{"formula": "tetragonal Ba2WMoO8", "sg": "I-4, no. 82", "case": "T/K = 600", "xc": "DFT-r2SCAN", "cubic force at classical thermal amplitudes (% of harmonic)": 20, "4ph percentage of the scattering rate of heat-carrying modes": 18, "off-diagonal contribution to lattice thermal conductivity in percent": 27}
{"formula": "Cu2OCl2", "sg": "Fddd", "case": "at 600 K", "xc": "DFT-r2SCAN", "cubic force at classical thermal amplitudes (% of harmonic)": 29, "4ph percentage of the scattering rate of heat-carrying modes": 27, "off-diagonal contribution to lattice thermal conductivity in percent": 14}
{"formula": "La2Zr2O7 pyrochlore", "case": "T/K = 300", "xc": "DFT-r2SCAN", "cubic force at classical thermal amplitudes (% of harmonic)": 14, "4ph percentage of the scattering rate of heat-carrying modes": 18, "off-diagonal contribution to lattice thermal conductivity in percent": 24}
{"formula": "Ba3MnRu2O9", "sg": "P-3m1", "case": "at 300 K", "xc": "r²SCAN+U", "cubic force at classical thermal amplitudes (% of harmonic)": 17, "4ph percentage of the scattering rate of heat-carrying modes": 7, "off-diagonal contribution to lattice thermal conductivity in percent": 9}
{"formula": "hexagonal AcHS", "sg": "P6_3/mmc, no. 194", "case": "T/K = 600", "xc": "DFT-r2SCAN", "cubic force at classical thermal amplitudes (% of harmonic)": 23, "4ph percentage of the scattering rate of heat-carrying modes": 13, "off-diagonal contribution to lattice thermal conductivity in percent": 3}
{"formula": "orthorhombic Ba2ZnHfS5", "sg": "Cmc2_1, no. 36", "case": "T/K = 600", "xc": "r²SCAN+rVV10", "cubic force at classical thermal amplitudes (% of harmonic)": 28, "4ph percentage of the scattering rate of heat-carrying modes": 18, "off-diagonal contribution to lattice thermal conductivity in percent": 24}
{"formula": "orthorhombic ordered In0.5Al0.5N", "sg": "Pna2_1, no. 33", "case": "T/K = 600", "xc": "DFT-r2SCAN", "cubic force at classical thermal amplitudes (% of harmonic)": 20, "4ph percentage of the scattering rate of heat-carrying modes": 6, "off-diagonal contribution to lattice thermal conductivity in percent": 1}
{"formula": "YScO3", "sg": "Pnma", "case": "at 300 K", "xc": "DFT-r2SCAN", "cubic force at classical thermal amplitudes (% of harmonic)": 14, "4ph percentage of the scattering rate of heat-carrying modes": 14, "off-diagonal contribution to lattice thermal conductivity in percent": 16}
{"formula": "theta-Al2O3", "case": "T/K = 600", "xc": "DFT-r2SCAN", "cubic force at classical thermal amplitudes (% of harmonic)": 17, "4ph percentage of the scattering rate of heat-carrying modes": 8, "off-diagonal contribution to lattice thermal conductivity in percent": 5}
{"formula": "rhombohedral PdTiF6", "sg": "R-3, no. 148", "case": "T/K = 300", "xc": "DFT-r2SCAN", "cubic force at classical thermal amplitudes (% of harmonic)": 21, "4ph percentage of the scattering rate of heat-carrying modes": 18, "off-diagonal contribution to lattice thermal conductivity in percent": 6}
{"formula": "monoclinic DyTaO4", "sg": "C2/c, no. 15", "case": "T/K = 300", "xc": "DFT-r2SCAN", "cubic force at classical thermal amplitudes (% of harmonic)": 14, "4ph percentage of the scattering rate of heat-carrying modes": 5, "off-diagonal contribution to lattice thermal conductivity in percent": 7}
{"formula": "orthorhombic KNaReH9", "sg": "Pnma, no. 62", "case": "T/K = 300", "xc": "DFT-r2SCAN", "cubic force at classical thermal amplitudes (% of harmonic)": 15, "4ph percentage of the scattering rate of heat-carrying modes": 9, "off-diagonal contribution to lattice thermal conductivity in percent": 16}
{"formula": "tetragonal BaHfN2", "sg": "P4/nmm, no. 129", "case": "T/K = 300", "xc": "DFT-r2SCAN", "cubic force at classical thermal amplitudes (% of harmonic)": 14, "4ph percentage of the scattering rate of heat-carrying modes": 11, "off-diagonal contribution to lattice thermal conductivity in percent": 3}
{"formula": "tetragonal CaAg2O4", "sg": "I4_1/a, no. 88", "case": "T/K = 600", "xc": "DFT-r2SCAN", "cubic force at classical thermal amplitudes (% of harmonic)": 22, "4ph percentage of the scattering rate of heat-carrying modes": 8, "off-diagonal contribution to lattice thermal conductivity in percent": 8}
{"formula": "orthorhombic BiAl2SbO8", "sg": "Cmmm, no. 65", "case": "T/K = 600", "xc": "DFT-r2SCAN", "cubic force at classical thermal amplitudes (% of harmonic)": 17, "4ph percentage of the scattering rate of heat-carrying modes": 6, "off-diagonal contribution to lattice thermal conductivity in percent": 5}
{"formula": "Dy4B6O15", "sg": "C2/c", "case": "at 600 K", "xc": "DFT-r2SCAN", "cubic force at classical thermal amplitudes (% of harmonic)": 16, "4ph percentage of the scattering rate of heat-carrying modes": 9, "off-diagonal contribution to lattice thermal conductivity in percent": 36}
{"formula": "triclinic BaGa2GeS6", "sg": "P1, no. 1", "case": "T/K = 300", "xc": "DFT-r2SCAN", "cubic force at classical thermal amplitudes (% of harmonic)": 17, "4ph percentage of the scattering rate of heat-carrying modes": 14, "off-diagonal contribution to lattice thermal conductivity in percent": 14}
{"formula": "orthorhombic LaS2", "sg": "Pnma, no. 62", "case": "T/K = 600", "xc": "DFT-r2SCAN", "cubic force at classical thermal amplitudes (% of harmonic)": 25, "4ph percentage of the scattering rate of heat-carrying modes": 8, "off-diagonal contribution to lattice thermal conductivity in percent": 16}
{"formula": "Ga3AlO6", "sg": "R-3", "case": "at 300 K", "xc": "DFT-r2SCAN", "cubic force at classical thermal amplitudes (% of harmonic)": 12, "4ph percentage of the scattering rate of heat-carrying modes": 4, "off-diagonal contribution to lattice thermal conductivity in percent": 6}
{"formula": "Nb2O5", "sg": "P212121", "case": "at 600 K", "xc": "DFT-r2SCAN", "cubic force at classical thermal amplitudes (% of harmonic)": 20, "4ph percentage of the scattering rate of heat-carrying modes": 19, "off-diagonal contribution to lattice thermal conductivity in percent": 42}
{"formula": "Nb3Cr3C", "sg": "Fd-3m", "case": "at 600 K", "xc": "DFT-r2SCAN", "cubic force at classical thermal amplitudes (% of harmonic)": 16, "4ph percentage of the scattering rate of heat-carrying modes": 7, "off-diagonal contribution to lattice thermal conductivity in percent": 5}
{"formula": "trigonal Cs2SnAs2O6", "sg": "P-3m1, no. 164", "case": "T/K = 300", "xc": "DFT-r2SCAN", "cubic force at classical thermal amplitudes (% of harmonic)": 17, "4ph percentage of the scattering rate of heat-carrying modes": 12, "off-diagonal contribution to lattice thermal conductivity in percent": 8}
{"formula": "WC-type RuB", "case": "T/K = 300", "xc": "DFT-r2SCAN", "cubic force at classical thermal amplitudes (% of harmonic)": 12, "4ph percentage of the scattering rate of heat-carrying modes": 3, "off-diagonal contribution to lattice thermal conductivity in percent": 0.00}
{"formula": "tetragonal NbP2S8", "sg": "P-4n2, no. 118", "case": "T/K = 300", "xc": "DFT-r2SCAN", "cubic force at classical thermal amplitudes (% of harmonic)": 16, "4ph percentage of the scattering rate of heat-carrying modes": 12, "off-diagonal contribution to lattice thermal conductivity in percent": 13}